Computed values

## KB4CN3 in Pmm2
r2SCAN meta-GGA results
unit cell volume (Z = 1): 121.0 Å³
volume per atom: 13.45 Å³

## KLuF₄ (potassium lutetium fluoride) in #123
r2SCAN meta-GGA results
unit cell volume (Z = 1): 88.56 Å³
volume per atom: 14.76 Å³